1. amorphous SiO2/HfO2 interface modified by an oxide layer of 75 at.% Ge and 25 at.% Hg on a cation basis: DFT (r2SCAN) (remark: a learned potential made the glass) Vth change -0.313 V, extra thickness 2.66 angstrom, formation energy per cation from the crystalline oxide 0.179 eV
2. amorphous SiO2/largely crystalline HfO2 with an oxide layer of 50% In and 50% Sr: DFT (r2SCAN) (remark: a learned potential made the glass) Vth change -0.814 V, extra thickness 2.418 angstrom, formation energy per cation from the crystalline oxide -0.475 eV